silver zinc phosphate (#82) / r2SCAN / nearest neighbours (P–O): 1.54 Å / nearest neighbours (Zn–O): 1.95 Å / nearest neighbours (Ag–O): 2.38 Å
tetragonal tungstia (#130), conduction-band electrons / r2SCAN + spin-orbit coupling / Seebeck coefficient at 900 K (doping 1e+18 per cm³): -612 μV/K / Seebeck coefficient at 900 K (doping 1e+19 per cm³): -415 μV/K / Seebeck coefficient at 900 K (doping 1e+20 per cm³): -217 μV/K / Seebeck coefficient at 900 K (doping 1e+21 per cm³): -49 μV/K
SnPt<sub>9</sub>Hf<sub>2</sub> (#123) / r2SCAN / resistivity times mean free path along worst axis: 80.0 ×10⁻¹⁶ Ω m²
Mn<sub>6</sub>SSe<sub>2</sub>Te<sub>3</sub> (#6) / MACE-MPA-0 (machine-learned potential) (remark: not the ground state) / lowest optical phonon at the zone centre (negative if imaginary): 37.40 cm⁻¹
Cr<sub>6</sub>LaS<sub>8</sub> (#148), phosphorus on the sulfur site (3-fold site), 1 out of 16 / r2SCAN / density of states within about 0.4 eV of the Fermi level: 0.389 states/eV per atom
C<sub>32</sub>H<sub>28</sub>Br<sub>2</sub>CuN<sub>4</sub> (#2) / r2SCAN+rVV10 / site moments (Cu): 0.55 μB / site moments (Br): 0.11 μB
Y5AgTe4 (I4/m), (101) surface, ending in Y over Te, Y and Ag / r2SCAN+rVV10 / work function: 3.19 eV
C<sub>2</sub>H<sub>4</sub>N<sub>4</sub> (#9) / r2SCAN+rVV10 / electron density of states mass: 11 m_e / effective density of conduction states at 300 K: 8.7e+20 per cm³ / distance to the next conduction band: 0.03 eV / hole mass: 15 m_e / hole density of states mass: 17 m_e / effective density of valence states at 300 K: 1.7e+21 per cm³
FeCu<sub>5</sub>S<sub>4</sub> (#6) / r2SCAN / plasma frequency: 0.37 eV / rms Fermi velocity: 1.23 ×10⁵ m/s / resistivity times mean free path: 531 ×10⁻¹⁶ Ω m² / lowest plasma frequency: 0.21 eV / highest plasma frequency: 0.54 eV / resistivity times mean free path along best axis: 327 ×10⁻¹⁶ Ω m²
SrCaGe(100) with a rhombohedral Ga<sub>2</sub>O<sub>3</sub>(10-11) overlayer / r2SCAN+rVV10 with HSE06 band edges / valence offset (film less substrate): -3.87 eV / conduction offset (film less substrate): -0.09 eV
Zn<sub>2</sub>HgTe<sub>3</sub> (1 0 1) surface (#9) / r2SCAN+rVV10 / surface energy: 0.37 J/m²
Zr<sub>3</sub>Sr<sub>4</sub>O<sub>10</sub> (#61) / r2SCAN / free path beyond which half of the heat is carried at 300 K by the Boltzmann equation in r2SCAN: 19.8 nm / share of the heat-carrying phonons' scattering that is by four-phonon collisions at 300 K by the Boltzmann equation in r2SCAN: 9.0 %
InMgAgSe<sub>3</sub> (#8) / ensemble Monte Carlo (on r2SCAN's valleys corrected by HSE06) / fall of the electrons' velocity between the field of its maximum and twice that field: 27 % / maximum drift velocity of electrons: 1.79 10⁷ cm/s / field at which electrons reach 90% of their maximum velocity: 22 kV/cm / electron mobility along the field by Monte Carlo: 910 cm²/(V s) / field at the electrons' peak velocity: 30 kV/cm / mean energy of electrons at 100 kV/cm: 0.867 eV
Mg3(BO3)F3 (P63/m) / r2SCAN + spin-orbit coupling / valence spin splitting: 0.00 meV / valence spin splitting coefficient α: 0.00 eV Å / conduction spin splitting: 0.00 meV / conduction spin splitting coefficient α: 0.00 eV Å
BaPtAu11 (C2/m) / r2SCAN / nearest neighbours (Au–Au): 2.73 Å / nearest neighbours (Pt–Au): 2.80 Å / nearest neighbours (Ba–Au): 3.32 Å
murchisite (Cr<sub>5</sub>S<sub>6</sub>) (#163) / r2SCAN / largest atomic moment: 3.41 μB / magnetisation: 0.22 T / size of the spin polarisation at Fermi level: 13 % / lead of parallel spins over the best other order: -34 meV per magnetic atom; vs experiment: ordered moment = 2.75 μB (for Cr, 4.2 K, Cr IV site), saturation moment per atom = 0.05 μB (ordered NiAs type, maximum value, in ferrimagnetic state above 158 K)
PdSbS (#29) / r2SCAN / field gradient Vzz (Sb): 20.4 ×10²¹ V/m² / field gradient's asymmetry (Sb): 0.14 / quadrupole coupling size (Sb): 268 MHz / highest NQR line (Sb): 80.0 MHz / field gradient Vzz (S): 6.02 ×10²¹ V/m² / field gradient's asymmetry (S): 0.39
InAlSb2 (I-42d) / r2SCAN+rVV10 and r2SCAN / electron Frohlich coupling: 0.065 / electron polaron binding: 1.7 meV / electron polaron mass: 0.068 m_e / hole Frohlich coupling: 0.152 / hole polaron binding: 3.9 meV / mean longitudinal polar phonon: 26 meV
RhY<sub>2</sub>Si<sub>2</sub> (#12) / r2SCAN / rms displacement along one axis at 298 K (Y): 0.072 Å / rms displacement along one axis at 298 K (Rh): 0.069 Å / rms displacement along one axis at 298 K (Si): 0.076 Å
A-site-ordered perovskite ErCu3Fe4O12 / r2SCAN+U shifted to the HSE06 gap (remark: 4f levels left out) / refractive index at long wavelengths: 2.85 / electronic permittivity: 8.10 / refractive index at 589 nm: 4.17 / onset of direct absorption at 1 per μm: 2.04 eV / theoretical onset above band gap: 0.00 eV / onset of direct absorption at 10 per μm: 2.17 eV
Nb<sub>2</sub>TaO<sub>6</sub> (#136) / r2SCAN / magnetic moment: 0.00 μB per atom
Ni14IrPt (Amm2) / r2SCAN / electrons per atom (filled shells, Ni 3d): 8.8 / band centre from the Fermi level (filled shells, Ni 3d): -2.27 eV / electrons per atom (filled shells, Ir 5d): 8.1 / band centre from the Fermi level (filled shells, Ir 5d): -3.63 eV / electrons per atom (filled shells, Pt 5d): 9.0 / band centre from the Fermi level (filled shells, Pt 5d): -4.44 eV
Al<sub>3</sub>Au<sub>2</sub>PtZr<sub>2</sub>Hf (#38) / r2SCAN (remark: metallic, and in good metals electrons carry most of the heat) / bulk over shear modulus: 2.01 / longitudinal sound speed: 4.96 km/s / transverse sound speed: 2.71 km/s / mean sound speed: 3.02 km/s / Debye temperature: 343 K / minimum lattice thermal conductivity: 0.84 W/(m K)
Sn<sub>2</sub>AgCuSr (#119) / r2SCAN / reflectance (450 nm): 54 % / reflectance (550 nm): 42 % / reflectance (633 nm): 40 % / reflectance (650 nm): 39 %